HfP3Y2 in I4/mmm, no. 139 by r2SCAN => imaginary part of the interband dielectric function at 3 eV 10, imaginary part of the interband dielectric function at 5 eV 8.9
anti-ThCr2Si2-type Ce2BiO2 in I4/mmm by r2SCAN => imaginary part of the interband dielectric function at 0.5 eV 6.3, imaginary part of the interband dielectric function at 0.75 eV 5.5, imaginary part of the interband dielectric function at 1 eV 5.4, imaginary part of the interband dielectric function at 1.25 eV 4.8, imaginary part of the interband dielectric function at 1.5 eV 5.2, imaginary part of the interband dielectric function at 2 eV 4.7
Bi3NiSr in Pmn2_1, no. 31 by r2SCAN+rVV10 => imaginary part of the interband dielectric function at 3 eV 13, imaginary part of the interband dielectric function at 5 eV 6.5
Co2CrOs in Cmcm, no. 63 by r2SCAN => imaginary part of the interband dielectric function at 3 eV 27, imaginary part of the interband dielectric function at 5 eV 8.3
BaSi in Cmcm by r2SCAN => imaginary part of the interband dielectric function at 0.5 eV 13, imaginary part of the interband dielectric function at 0.75 eV 12, imaginary part of the interband dielectric function at 1 eV 9.4, imaginary part of the interband dielectric function at 1.25 eV 8.1, imaginary part of the interband dielectric function at 1.5 eV 7.4, imaginary part of the interband dielectric function at 2 eV 9.5
Al2Ga5 in C2/c, no. 15 by r2SCAN => imaginary part of the interband dielectric function at 0.5 eV 162, imaginary part of the interband dielectric function at 0.75 eV 97, imaginary part of the interband dielectric function at 1 eV 58, imaginary part of the interband dielectric function at 1.25 eV 44, imaginary part of the interband dielectric function at 1.5 eV 39, imaginary part of the interband dielectric function at 2 eV 31
AlAuBa2Zn6 in C2/m, no. 12 by r2SCAN => imaginary part of the interband dielectric function at 0.5 eV 72, imaginary part of the interband dielectric function at 0.75 eV 51, imaginary part of the interband dielectric function at 1 eV 38, imaginary part of the interband dielectric function at 1.25 eV 35, imaginary part of the interband dielectric function at 1.5 eV 34, imaginary part of the interband dielectric function at 2 eV 19
CoNbPt2 in P4/mmm, no. 123 by r2SCAN => imaginary part of the interband dielectric function at 0.5 eV 45, imaginary part of the interband dielectric function at 0.75 eV 48, imaginary part of the interband dielectric function at 1 eV 32, imaginary part of the interband dielectric function at 1.25 eV 37, imaginary part of the interband dielectric function at 1.5 eV 44, imaginary part of the interband dielectric function at 2 eV 34
Al5MgS8 in F-43m, no. 216 by r2SCAN => imaginary part of the interband dielectric function at 3 eV 0.88, imaginary part of the interband dielectric function at 5 eV 2.8
Ni9GaAl2 in P4/mmm by r2SCAN => imaginary part of the interband dielectric function at 3 eV 9.5, imaginary part of the interband dielectric function at 5 eV 7.6
Al2AuCo in P4/mmm, no. 123 by r2SCAN => imaginary part of the interband dielectric function at 0.5 eV 21, imaginary part of the interband dielectric function at 0.75 eV 17, imaginary part of the interband dielectric function at 1 eV 16, imaginary part of the interband dielectric function at 1.25 eV 21, imaginary part of the interband dielectric function at 1.5 eV 23, imaginary part of the interband dielectric function at 2 eV 19
CuPdSe in C2/m, no. 12 by r2SCAN => imaginary part of the interband dielectric function at 3 eV 9.0, imaginary part of the interband dielectric function at 5 eV 5.9
Pd6AlSn in P4/mmm by r2SCAN => imaginary part of the interband dielectric function at 0.5 eV 55, imaginary part of the interband dielectric function at 0.75 eV 31, imaginary part of the interband dielectric function at 1 eV 25, imaginary part of the interband dielectric function at 1.25 eV 32, imaginary part of the interband dielectric function at 1.5 eV 38, imaginary part of the interband dielectric function at 2 eV 33
Mg5Zn in P4/mmm, no. 123 by r2SCAN => imaginary part of the interband dielectric function at 3 eV 2.6, imaginary part of the interband dielectric function at 5 eV 0.62
PdPtSn2Sr in I-4m2, no. 119 by r2SCAN => imaginary part of the interband dielectric function at 3 eV 8.5, imaginary part of the interband dielectric function at 5 eV 6.2
AuY5Zn2 in I4/mcm, no. 140 by r2SCAN => imaginary part of the interband dielectric function at 3 eV 6.3, imaginary part of the interband dielectric function at 5 eV 6.4
Fe2ScV in P4/mmm, no. 123 by r2SCAN => imaginary part of the interband dielectric function at 0.5 eV 57, imaginary part of the interband dielectric function at 0.75 eV 37, imaginary part of the interband dielectric function at 1 eV 24, imaginary part of the interband dielectric function at 1.25 eV 27, imaginary part of the interband dielectric function at 1.5 eV 27, imaginary part of the interband dielectric function at 2 eV 20
In2MgRh4Y in P4/mmm, no. 123 by r2SCAN => imaginary part of the interband dielectric function at 3 eV 12, imaginary part of the interband dielectric function at 5 eV 6.4
V2WPd in Cmmm by r2SCAN => imaginary part of the interband dielectric function at 0.5 eV 102, imaginary part of the interband dielectric function at 0.75 eV 67, imaginary part of the interband dielectric function at 1 eV 45, imaginary part of the interband dielectric function at 1.25 eV 37, imaginary part of the interband dielectric function at 1.5 eV 34, imaginary part of the interband dielectric function at 2 eV 29
IrMo2Ti3 in Cmmm, no. 65 by r2SCAN => imaginary part of the interband dielectric function at 3 eV 19, imaginary part of the interband dielectric function at 5 eV 13
CuAu3 in I4/mmm by r2SCAN => imaginary part of the interband dielectric function at 0.5 eV 112, imaginary part of the interband dielectric function at 0.75 eV 23, imaginary part of the interband dielectric function at 1 eV 8.0, imaginary part of the interband dielectric function at 1.25 eV 3.8, imaginary part of the interband dielectric function at 1.5 eV 2.1, imaginary part of the interband dielectric function at 2 eV 6.0
Ca5Ga2 in Ibam, no. 72 by r2SCAN => imaginary part of the interband dielectric function at 0.5 eV 28, imaginary part of the interband dielectric function at 0.75 eV 32, imaginary part of the interband dielectric function at 1 eV 31, imaginary part of the interband dielectric function at 1.25 eV 28, imaginary part of the interband dielectric function at 1.5 eV 30, imaginary part of the interband dielectric function at 2 eV 17
La8SnBi3Te4 in R-3m by r2SCAN+rVV10 => imaginary part of the interband dielectric function at 3 eV 9.3, imaginary part of the interband dielectric function at 5 eV 9.4
Co7NiSi16 in Fm-3m, no. 225 by r2SCAN => imaginary part of the interband dielectric function at 3 eV 12, imaginary part of the interband dielectric function at 5 eV 9.8
NbNiIn in I4mm by r2SCAN => imaginary part of the interband dielectric function at 0.5 eV 41, imaginary part of the interband dielectric function at 0.75 eV 23, imaginary part of the interband dielectric function at 1 eV 23, imaginary part of the interband dielectric function at 1.25 eV 27, imaginary part of the interband dielectric function at 1.5 eV 21, imaginary part of the interband dielectric function at 2 eV 23
AsC3Ti4 in P6_3/mmc, no. 194 by r2SCAN => imaginary part of the interband dielectric function at 3 eV 14, imaginary part of the interband dielectric function at 5 eV 11
BiCu4P2Sr in P4/mmm, no. 123 by r2SCAN => imaginary part of the interband dielectric function at 0.5 eV 44, imaginary part of the interband dielectric function at 0.75 eV 41, imaginary part of the interband dielectric function at 1 eV 20, imaginary part of the interband dielectric function at 1.25 eV 14, imaginary part of the interband dielectric function at 1.5 eV 9.0, imaginary part of the interband dielectric function at 2 eV 11
Hf5MnRh4 in P4/mmm, no. 123 by r2SCAN => imaginary part of the interband dielectric function at 0.5 eV 45, imaginary part of the interband dielectric function at 0.75 eV 24, imaginary part of the interband dielectric function at 1 eV 21, imaginary part of the interband dielectric function at 1.25 eV 19, imaginary part of the interband dielectric function at 1.5 eV 17, imaginary part of the interband dielectric function at 2 eV 14
TiPt3Zn2 in P-3m1 by r2SCAN => imaginary part of the interband dielectric function at 0.5 eV 101, imaginary part of the interband dielectric function at 0.75 eV 55, imaginary part of the interband dielectric function at 1 eV 33, imaginary part of the interband dielectric function at 1.25 eV 24, imaginary part of the interband dielectric function at 1.5 eV 20, imaginary part of the interband dielectric function at 2 eV 14
B2 AlDy by r2SCAN => imaginary part of the interband dielectric function at 3 eV 17, imaginary part of the interband dielectric function at 5 eV 4.7
NaPtCd2 in Fm-3m by r2SCAN => imaginary part of the interband dielectric function at 0.5 eV 24, imaginary part of the interband dielectric function at 0.75 eV 30, imaginary part of the interband dielectric function at 1 eV 30, imaginary part of the interband dielectric function at 1.25 eV 29, imaginary part of the interband dielectric function at 1.5 eV 12, imaginary part of the interband dielectric function at 2 eV 5.7
HfTe3 in Cmcm by r2SCAN+rVV10 => imaginary part of the interband dielectric function at 3 eV 7.2, imaginary part of the interband dielectric function at 5 eV 9.5